Calculated properties

We ran r2SCAN+rVV10 on RbHgAs (P6₃/mmc) and found that its cell volume is 188.3 Å³ and its number of atoms in the cell is 6.
When MgCdGe₂O₆ (Pmn2₁) is calculated with DFT-PBEsol, the volume of the conventional unit cell (20 atoms) is 197.3 Å³.
We ran hybrid DFT (HSE06) on Ga₃AlP₃Sb (R3m) and found that its unit-cell volume (hexagonal axes) is 537.6 Å³ and its number of formula units Z is 3.
When Co₃NiPt₄ (I4/mmm) is calculated with DFT-PBEsol, the cell volume V is 206.5 Å³ and the number of formula units Z is 2.
When VWC₂ (P6₃/mmc) is calculated with DFT (r2SCAN), the volume of the unit cell (Z = 2) is 77.36 Å³.
When Ca4Au3Sb (Im-3m) is calculated with r2SCAN+rVV10, the volume of the conventional unit cell is 388.8 Å³ and the number of formula units Z is 2.
When YSc₂In₂N₅ (R3̄m) is calculated with DFT-PBEsol, the cell volume (hexagonal axes, Z = 3) is 370.7 Å³.
We ran DFT (r2SCAN) on BaSr₃Pt₅ (Cmc2₁) and found that its cell volume is 920.2 Å³ and its number of atoms in the cell is 36.